[BLYP] TlScTe₂ in R3m: cell volume (hexagonal axes, 12 atoms) = 420.9 Å³, volume per atom = 35.07 Å³